Simulation summary

monoclinic ScYSe3 in C2/m, monoclinic, H_{i} center, under the most favorable growth conditions for the defect | r2SCAN+rVV10 with HSE06 band edges | defect formation energy with EF halfway between the VBM and CBM 1.23 eV
monoclinic ZnNa2B6O11 in C2/c, monoclinic | DFT (r2SCAN) | elastic constant C44 9.0 GPa | elastic constant C55 10.3 GPa | elastic constant C66 26.9 GPa | elastic constant C15 0.6 GPa | elastic constant C25 -6.9 GPa | elastic constant C35 -14.1 GPa
cubic PbHgNa2 in F-43m, cubic | HSE06 + SOC | undoped Seebeck coefficient α at room temperature (scattering rate ∝ DOS) 10 μV/K | undoped Seebeck coefficient α at 600 K (scattering rate ∝ DOS) 11 μV/K | undoped Seebeck coefficient α at 900 K (scattering rate ∝ DOS) 14 μV/K
tetragonal PaCe2O4Se in P4/mmm, tetragonal | r2SCAN+U | electric field gradient (EFG) Vzz at oxygen nuclei 0.45 ×10²¹ V/m² | EFG asymmetry (O) 0.17 | O quadrupolar coupling constant CQ (absolute value) 0.280 MHz | highest ν_NQR(O) 0.084 MHz | electric field gradient (EFG) Vzz at selenium nuclei -1.70 ×10²¹ V/m² | EFG asymmetry (Se) 0.43
rhombohedral ZnAu2PdY4 in R-3m, rhombohedral, -2% axial strain in the [11-20] direction | PET-OMat-S (machine-learned potential) | strain energy 2.173 meV/atom | uniaxial normal stress (compression negative) -1.515 GPa
orthorhombic ScKO2 in Pna2_1, orthorhombic | DFT (r2SCAN) (remark: no self-trapped carrier was found) | energy gain on self-trapping of an excess electron 0.00 eV
Au5GaSn in P4/mmm | DFT (r2SCAN) | Au–Ga nearest-neighbor distance 2.63 Å | Au–Sn nearest-neighbor distance 2.98 Å
tetragonal Y2MgSiO6 in I4/m, tetragonal | WC | electron effective mass m* 0.64 m0
Cu2STe in R3m | DFT (r2SCAN) | volume 20.6 Å³ per atom
Ti3Co in P63/mmc | DFT (r2SCAN) | lowest zone-centre optic mode frequency (negative when imaginary) -158.7 cm-1
tetragonal Au2Pd4PtNi in I4/mmm, tetragonal | PET-OMat-S (machine-learned potential) | K0 166 GPa
La4NiFe3O12 in P-1 | r2SCAN+U | D(EF) 0.068 per eV per atom
4H-SiC, Cl_{C}-O_{i} complex | DFT (r2SCAN) | (3+/+) level relative to the valence band maximum 0.15 eV | (+/0) level relative to the valence band maximum 2.14 eV | acceptor ionization energy (0/-) 2.63 eV
Zr3C in R-3c | DFT-PBEsol | volume 18.4 Å³ per atom
monoclinic YKAs2O7 in C2, monoclinic | r2SCAN shifted to the HSE06 gap | refractive index at 589 nm at 36° to the c axis 1.69 | n (E ∥ b, λ = 589 nm) 1.71 | refractive index at 589 nm in a direction 46° from the a axis 1.71
tetragonal VGaMgO4 in P4_122, tetragonal | r2SCAN+U and HSE06 | wavenumber of the highest-lying longitudinal polar phonon 771 cm-1
tetragonal GaGe2P in I-42d, tetragonal | PET-OMat-S (machine-learned potential) | lowest zone-centre optic mode frequency (negative when imaginary) 80.19 cm-1 | κl,avg (300 K) 17.75 W/m-K | in-plane (⊥ c) lattice thermal conductivity at room temperature 18.69 W/m-K | lattice contribution to the c-axis thermal conductivity at room temperature 15.87 W/m-K | κl,avg (300 K, no isotope scattering) 18.73 W/m-K
orthorhombic BiCa2Sb2 in Immm, orthorhombic | DFT-PBEsol | electronic density of states near the Fermi level (within about 0.2 eV) 0.409 states/eV per atom | polycrystalline shear modulus in the Voigt-Reuss-Hill approximation 19.73 GPa | Young's modulus (Voigt–Reuss–Hill average) 51.71 GPa | Poisson's ratio (Hill) 0.311 | longitudinal wave speed cL in a polycrystal 3.456 km/s | isotropic aggregate VS 1.811 km/s
tantalum dioxide (101) (P4_2/mnm) on top of silicon(111) (Fd-3m) | r2SCAN+rVV10 (remark: this method failed a lab check: work of separation) | separation work 2.16 J m-2
MgZn2S2Se in Imm2, (100) surface, 5.8 Å film | r2SCAN+D3(BJ) | E_vac − E_VBM 6.00 eV
orthorhombic Rh2GeAs in Pmc2_1, orthorhombic | DFT (r2SCAN) | high-energy cut-off of the phonon spectrum 35 meV
monoclinic ordered BeZn0.5Cd0.5S2 in Pc, monoclinic | HSEsol (remark: without LO-TO splitting) | top zone-centre optical mode 583 cm-1
cubic Cu4BaF12 in Im-3m, cubic | DFT (r2SCAN) | partial DOS of Ba 5d states at EF per eV and Ba atom 0.001 | partial DOS of Cu 3d states at EF per eV and Cu atom 0.28 | partial DOS of F 2p states at EF per eV and F atom 0.040
triclinic V5Li4O10 in P1, triclinic | r2SCAN+U shifted to the HSE06 gap | computed absorption onset relative to the band gap 0.05 eV | threshold energy for direct absorption of 10 per micrometer 2.25 eV | direct-transition absorption coefficient α(589 nm) 0.00 per μm | ideal solar cell efficiency for a 0.5 μm thick absorber with direct absorption only 17.4 %